C3 Ge1 Si2 [Cm, no. 8] was studied in HSE06 (remark: doubtful: it includes the strain energy of another functional's geometry), where its total energy with respect to the Cm configuration with 50% unlike-atom pairs equals 13.21 meV/atom.